{"formula": "Hf6ZnAg5", "sg": "Cmm2", "xc": "HSE06", "unit cell volume (24 atoms) [Å³]": 466.8, "volume per atom [Å³]": 19.45}
{"formula": "CuAu-ordered InGaP2", "sg": "P-4m2", "xc": "PET-MAD-S 1.6 (machine-learned potential)", "unit-cell volume (4 atoms) [Å³]": 91.47}
{"formula": "Ca2Cu5Zn5", "sg": "Pmmm", "xc": "r2SCAN", "unit cell volume (12 atoms) [Å³]": 190.2}
{"formula": "HfTi5N4", "sg": "C2/m", "xc": "r²SCAN+rVV10", "volume of the conventional unit cell [Å³]": 234.2, "number of formula units Z": 2}